We ran r2SCAN+rVV10 on C20H16N2O [P-1, #2] and found that its volume of the conventional unit cell is 713.7 Å³ and its number of formula units Z is 2. We ran DFT (r2SCAN) on zinc carbodiimide (ZnCN2) [I-42d, #122] and found that its volume of the conventional unit cell is 417.6 Å³ and its number of formula units Z is 8. We ran r2SCAN+D3(BJ) on SnF2O3S2 [P3121, #152] and found that its volume of the conventional unit cell is 364.5 Å³ and its number of atoms in the cell is 24. When AlCuCs2Cl6 [C2/c, #15] is calculated with hybrid DFT (HSE06), the volume of the conventional unit cell (Z = 4) is 1444 Å³ and the volume per atom is 36.10 Å³. When C2HgN2S2 [C2/m, #12] is calculated with DFT (LDA), the volume of the conventional unit cell is 245.0 Å³, the number of atoms in the cell is 14 and the volume per atom is 17.50 Å³. We ran DFT (PBEsol) on hafnium monosilicide (HfSi) [Cmmm, #65] and found that its volume of the conventional unit cell is 67.74 Å³, its number of atoms in the cell is 4 and its volume per atom is 16.93 Å³. We ran DFT (LDA) on tungsten digermanide (WGe2) [I4/mmm, #139] and found that its volume of the conventional unit cell is 87.67 Å³, its number of formula units Z is 2 and its volume per atom is 14.61 Å³. We ran DFT (r2SCAN) on Ca3BN3 [P4/mmm, #123] and found that its volume of the conventional unit cell is 102.0 Å³ and its number of formula units Z is 1. When Rh4IrCo5La2 [C2/m, #12] is calculated with MACE-MPA-0 (machine-learned potential), the volume of the conventional unit cell (Z = 2) is 391.7 Å³. We ran optB88-vdW on B2 AlSc [Pm-3m, #221] and found that its volume of the conventional unit cell is 38.24 Å³ and its number of formula units Z is 1. When Pd5FePt2 [I4/mmm, #139] is calculated with hybrid DFT (HSE06), the volume of the conventional unit cell (16 atoms) is 236.0 Å³. We ran PBE0 on Cd4P2I3 [Pbca, #61] and found that its volume of the conventional unit cell (Z = 8) is 2129 Å³. We ran DFT (PBEsol) on Ag2ZnSiS4 [Pmn21] and found that its volume of the conventional unit cell (16 atoms) is 322.2 Å³. We ran MACE-MPA-0+D3(BJ) (machine-learned potential) on HgZnSr2O4 [P2/m, #10] and found that its volume of the conventional unit cell is 158.4 Å³, its number of formula units Z is 1 and its volume per atom is 19.80 Å³. When Ga3MgLi2 [R-3m, #166] is calculated with DFT (r2SCAN), the volume of the conventional unit cell (hexagonal axes, 36 atoms) is 596.9 Å³ and the volume per atom is 16.58 Å³. We ran DFT (r2SCAN) on In4HgP4S [I-4, #82] and found that its volume of the conventional unit cell is 515.0 Å³ and its number of atoms in the cell is 20. When CuInO [C2/c, #15] is calculated with PBE+D3(BJ), the volume of the conventional unit cell (24 atoms) is 442.9 Å³. We ran DFT (PBE) on TiPbSr2O6 [P4/mmm, #123] and found that its volume of the conventional unit cell (Z = 1) is 141.0 Å³. When caesium peroxide (Cs2O2) [Immm, #71] is calculated with DFT (r2SCAN), the volume of the conventional unit cell (Z = 2) is 210.4 Å³ and the volume per atom is 26.30 Å³. We ran DFT (r2SCAN) on Hg2Li2Fr2TeSe3 [C2, #5] and found that its volume of the conventional unit cell is 622.4 Å³ and its number of formula units Z is 2. We ran r2SCAN+rVV10 on TiSeF8 [P21/c, #14] and found that its volume of the conventional unit cell is 548.0 Å³ and its number of formula units Z is 4. We ran r2SCAN+rVV10 on NiCu3Mo2Ti6 [I4mm, #107] and found that its volume of the conventional unit cell is 348.2 Å³ and its number of atoms in the cell is 24. When Pd2SrAsP3 [Imm2, #44] is calculated with DFT (r2SCAN), the volume of the conventional unit cell is 283.9 Å³ and the number of atoms in the cell is 14. When CuZn2GaS4 [I-42m] is calculated with r2SCAN+rVV10, the volume of the conventional unit cell is 301.6 Å³, the number of formula units Z is 2 and the volume per atom is 18.85 Å³. When Al2GaP3 [I-4m2, #119] is calculated with DFT (LDA), the volume of the conventional unit cell is 241.1 Å³ and the number of atoms in the cell is 12. We ran DFT (r2SCAN) on CuMo [Pmma, #51] and found that its volume of the conventional unit cell is 54.65 Å³, its number of formula units Z is 2 and its volume per atom is 13.66 Å³. When AlGaInP3 [Imm2, #44] is calculated with GFN1-xTB (tight binding), the volume of the conventional unit cell is 277.7 Å³ and the number of formula units Z is 2. We ran r2SCAN+rVV10 on rock-salt lead monotelluride [Fm-3m, #225] and found that its volume of the conventional unit cell (Z = 4) is 274.5 Å³. When YMn2B2 [C2/c] is calculated with DFT (r2SCAN), the volume of the conventional unit cell (20 atoms) is 265.2 Å³. We ran DFT (r2SCAN) on Sc4AsSe3 [Cmmm, #65] and found that its volume of the conventional unit cell (Z = 2) is 327.5 Å³. When orthorhombic palladium monosilicide is calculated with DFT (LDA), the volume of the conventional unit cell (Z = 4) is 114.2 Å³ and the volume per atom is 14.28 Å³. When Ti2AlB2 [P4/mbm] is calculated with DFT (r2SCAN), the volume of the conventional unit cell (10 atoms) is 111.4 Å³.